Computed values

monoclinic FeZr3 (C2/m, no. 12) was studied in DFT-r2SCAN, where its single-axis rms displacement u_rms (Zr, 298 K) equals 0.086 Å and its single-axis rms displacement u_rms (Fe, 298 K) equals 0.094 Å. NbO2 (I41/a) was studied in DFT-r2SCAN, where its single-axis rms displacement u_rms (Nb, 298 K) equals 0.057 Å and its single-axis rms displacement u_rms (O, 298 K) equals 0.078 Å. cubic Er2Ti2O7 (erbium titanate) (Fd-3m, no. 227) was studied in DFT-r2SCAN, where its single-axis rms displacement u_rms (Er, 298 K) equals 0.115 Å, its single-axis rms displacement u_rms (Ti, 298 K) equals 0.097 Å and its single-axis rms displacement u_rms (O, 298 K) equals 0.077 Å. Within DFT-r2SCAN, beta-Mg24Y5 is found to have a single-axis rms displacement u_rms (Y, 298 K) of 0.101 Å and a single-axis rms displacement u_rms (Mg, 298 K) of 0.123 Å. Within DFT-r2SCAN, half-Heusler RhSbTi is found to have a single-axis rms displacement u_rms (Ti, 298 K) of 0.068 Å, a single-axis rms displacement u_rms (Rh, 298 K) of 0.067 Å and a single-axis rms displacement u_rms (Sb, 298 K) of 0.066 Å. Within DFT-r2SCAN, Ag2SnGeS4 (Pmn21) is found to have a single-axis rms displacement u_rms (Ag, 298 K) of 0.179 Å, a single-axis rms displacement u_rms (Sn, 298 K) of 0.141 Å, a single-axis rms displacement u_rms (Ge, 298 K) of 0.114 Å and a single-axis rms displacement u_rms (S, 298 K) of 0.132 Å. Within DFT-r2SCAN, orthorhombic O4PdZn2 (Imma, no. 74) is found to have a single-axis rms displacement u_rms (Zn, 298 K) of 0.081 Å, a single-axis rms displacement u_rms (Pd, 298 K) of 0.056 Å and a single-axis rms displacement u_rms (O, 298 K) of 0.075 Å. cubic Co8RuS8 (Fm-3m, no. 225) was studied in DFT-r2SCAN, where its single-axis rms displacement u_rms (Co, 298 K) equals 0.065 Å, its single-axis rms displacement u_rms (Ru, 298 K) equals 0.057 Å and its single-axis rms displacement u_rms (S, 298 K) equals 0.066 Å. Ruddlesden-Popper Fe2O7Sr3 was studied in r2SCAN+U, where its single-axis rms displacement u_rms (Sr, 298 K) equals 0.074 Å, its single-axis rms displacement u_rms (Fe, 298 K) equals 0.056 Å and its single-axis rms displacement u_rms (O, 298 K) equals 0.085 Å. Within DFT-r2SCAN, Heusler InLuPd2 is found to have a single-axis rms displacement u_rms (Lu, 298 K) of 0.088 Å, a single-axis rms displacement u_rms (Pd, 298 K) of 0.112 Å and a single-axis rms displacement u_rms (In, 298 K) of 0.087 Å. In2CrS4 (Imma) was studied in DFT-r2SCAN, where its single-axis rms displacement u_rms (In, 298 K) equals 0.103 Å, its single-axis rms displacement u_rms (Cr, 298 K) equals 0.102 Å and its single-axis rms displacement u_rms (S, 298 K) equals 0.100 Å. Within r2SCAN+rVV10, monoclinic SbSe3Y (P21/m, no. 11) is found to have a single-axis rms displacement u_rms (Y, 298 K) of 0.104 Å, a single-axis rms displacement u_rms (Sb, 298 K) of 0.113 Å and a single-axis rms displacement u_rms (Se, 298 K) of 0.108 Å. Within DFT-r2SCAN, monoclinic C6Cs2MnN6Na (P21/c, no. 14) is found to have a single-axis rms displacement u_rms (Cs, 298 K) of 0.206 Å, a single-axis rms displacement u_rms (Na, 298 K) of 0.155 Å, a single-axis rms displacement u_rms (Mn, 298 K) of 0.140 Å, a single-axis rms displacement u_rms (C, 298 K) of 0.165 Å and a single-axis rms displacement u_rms (N, 298 K) of 0.211 Å. BaZn2Sb2 (Pnma) was studied in r2SCAN+rVV10, where its single-axis rms displacement u_rms (Ba, 298 K) equals 0.121 Å, its single-axis rms displacement u_rms (Zn, 298 K) equals 0.123 Å and its single-axis rms displacement u_rms (Sb, 298 K) equals 0.107 Å. Within DFT-r2SCAN, MnAlGe (Pnma) is found to have a single-axis rms displacement u_rms (Mn, 298 K) of 0.078 Å, a single-axis rms displacement u_rms (Al, 298 K) of 0.089 Å and a single-axis rms displacement u_rms (Ge, 298 K) of 0.083 Å. Within r2SCAN+rVV10, TlDyS2 (R-3m) is found to have a single-axis rms displacement u_rms (Tl, 298 K) of 0.147 Å, a single-axis rms displacement u_rms (Dy, 298 K) of 0.088 Å and a single-axis rms displacement u_rms (S, 298 K) of 0.094 Å. hexagonal Ca3InNa3P4 (P63mc, no. 186) was studied in DFT-r2SCAN, where its single-axis rms displacement u_rms (Na, 298 K) equals 0.167 Å, its single-axis rms displacement u_rms (Ca, 298 K) equals 0.126 Å, its single-axis rms displacement u_rms (In, 298 K) equals 0.099 Å and its single-axis rms displacement u_rms (P, 298 K) equals 0.117 Å. LiBiF4 (I41/a) was studied in DFT-r2SCAN, where its single-axis rms displacement u_rms (Li, 298 K) equals 0.123 Å, its single-axis rms displacement u_rms (Bi, 298 K) equals 0.095 Å and its single-axis rms displacement u_rms (F, 298 K) equals 0.129 Å. orthorhombic Co3W (Pmmn, no. 59) was studied in DFT-r2SCAN, where its single-axis rms displacement u_rms (W, 298 K) equals 0.056 Å and its single-axis rms displacement u_rms (Co, 298 K) equals 0.061 Å. LaPO4 (P21/c) was studied in DFT-r2SCAN, where its single-axis rms displacement u_rms (La, 298 K) equals 0.071 Å, its single-axis rms displacement u_rms (P, 298 K) equals 0.067 Å and its single-axis rms displacement u_rms (O, 298 K) equals 0.093 Å. orthorhombic Mg2SiO4 (magnesium orthosilicate) (Cmc21, no. 36) was studied in DFT-r2SCAN, where its single-axis rms displacement u_rms (Mg, 298 K) equals 0.075 Å, its single-axis rms displacement u_rms (Si, 298 K) equals 0.056 Å and its single-axis rms displacement u_rms (O, 298 K) equals 0.063 Å. Within DFT-r2SCAN, monoclinic La3NOS2 (C2/m, no. 12) is found to have a single-axis rms displacement u_rms (La, 298 K) of 0.077 Å, a single-axis rms displacement u_rms (O, 298 K) of 0.089 Å, a single-axis rms displacement u_rms (N, 298 K) of 0.087 Å and a single-axis rms displacement u_rms (S, 298 K) of 0.099 Å. Within DFT-r2SCAN, orthorhombic BaCu2O4Sr (Amm2, no. 38) is found to have a single-axis rms displacement u_rms (Ba, 298 K) of 0.081 Å, a single-axis rms displacement u_rms (Sr, 298 K) of 0.091 Å, a single-axis rms displacement u_rms (Cu, 298 K) of 0.082 Å and a single-axis rms displacement u_rms (O, 298 K) of 0.100 Å. LiI (P63mc) was studied in r2SCAN+rVV10, where its single-axis rms displacement u_rms (Li, 298 K) equals 0.214 Å and its single-axis rms displacement u_rms (I, 298 K) equals 0.191 Å.